DFT results

crystal & space group & system & method & computed band gap [eV] \\
\hline
IrTaCa & P4/nmm & (101) surface plane, 3.7-Å-thick slab & r²SCAN & 0.00 \\
PuHS & P-6m2 & - & r²SCAN & 0.00 \\
MnZn₂SbO₆ & P2₁/m & - & HSE & 2.29 \\
Ce₆O₅N & C2/m & - & r²SCAN & 0.00 \\
Rb₂SBr₄ & I4/mmm & - & HLE17 & 2.36 \\
K₇O₂I₃ & Cmmm & - & HSE & 2.35 \\
Zn₂TlNaP₂ & P-3m1 & - & HSE & 1.04 \\
WRuCu2Al6 & Amm2 & - & SOGGA & 0.00 \\
TiSi3C4 & P3m1 & +2.4% uniaxial strain along [0001] & r²SCAN & 0.98 \\
K2TlBi2F10 & P21/c & - & GW (G0W0@HSE06) & 4.96 \\
Al₄NPAs₂ & P-42m & +2% equibiaxial strain in (001), other strain components zero & HSE & 0.69 \\
Cu₅Ag & R32 & - & HSE12s+SOC & 0.00 \\
YAgSe2 & P-3m1 & - & DFT-LDA & 0.64 \\
Ag₂MgBaAs₂O₈ & P-3 & - & HSE & 3.57 \\
SnIn₂ZnO₆ & Ibca & - & HSE & 2.70 \\
Pd₂CeCaAs₂ & Pmma & - & OFR2 & 0.00 \\